AlCuZr4 (space group I422, tetragonal)
functional: r2SCAN
unit cell volume (Z = 2): 239.2 Å³

Zn2Hg3Cd3Se8 (space group Cmm2, orthorhombic)
functional: r2SCAN
unit cell volume (32 atoms): 877.6 Å³
volume per atom: 27.43 Å³

Zr2PbBaO6 (space group Cm, monoclinic)
functional: r2SCAN
unit cell volume (Z = 2): 295.7 Å³

HfO2 (hafnium dioxide) (space group P42/nmc, tetragonal)
functional: r2SCAN
unit cell volume: 65.61 Å³
number of formula units Z: 2